{"compound": "NaTl2Cl3", "space_group": "Cmmm", "method": "DFT (r2SCAN)", "volume of the conventional unit cell [Å³]": 345.4, "number of atoms in the cell": 12}
{"compound": "PtTe", "space_group": "No. 166", "method": "vdW-DF-cx", "volume of the conventional unit cell (hexagonal axes) [Å³]": 271.2, "number of atoms in the cell": 12}
{"compound": "Co2FeMnNi8", "space_group": "No. 162", "method": "r2SCAN+rVV10", "conventional cell volume [Å³]": 129.3, "number of formula units Z": 1, "volume per atom [Å³]": 10.77}
{"compound": "zinc blende ZnS", "space_group": "No. 216", "method": "r2SCAN+D3(BJ)", "cell volume V (8 atoms) [Å³]": 154.2}